First-principles data

Task: estimate the HSE12s result for CsSmS$_{2}$ [R$\bar{3}$m] (remark: other calculations of this phase find no net moment).
Answer: magnetic moment 5.0 μB per formula unit

Q: What does r²SCAN give for LiNi$_{3}$N [Cmcm]?
A: The net magnetic moment is 0.00 μB/formula unit.

Task: estimate the r²SCAN result for Mn7SiSb2 [I4mm].
Answer: magnetic moment 2.54 μB per formula unit

Task: estimate the r²SCAN result for ZrCr6Si6 [P6/mmm].
Answer: net magnetic moment 0.00 μB per formula unit